ZnPb4Se5 in R-3m | GFN1-xTB (tight binding) | cell volume (hexagonal axes) 754.9 Å³ | number of atoms in the cell 30 | volume per atom 25.16 Å³
Pb2Cd3SeTe4 in #107 | PBEsol | cell volume 575.5 Å³ | number of atoms in the cell 20
BaCa(O2)2 in #127 | r2SCAN | cell volume (12 atoms) 180.6 Å³ | volume per atom 15.05 Å³
Ag3AuO2 in #166 | LDA (remark: doubtful: it relaxed to a cell whose proportions differ from the given one's by over 8%) | cell volume (hexagonal axes) 297.1 Å³ | number of atoms in the cell 18
CdZn3Se2Te2 in #156 | LDA | cell volume 207.6 Å³ | number of atoms in the cell 8
Hf2Ta2NbCN4 in #8 | PET-OMat-S (machine-learned potential) | cell volume 227.6 Å³ | number of formula units Z 2
MgBrF in #8 | r2SCAN+rVV10 | cell volume 118.6 Å³ | number of formula units Z 2
CsLi2TaS4 in I-42m | PBEsol | cell volume (Z = 2) 405.2 Å³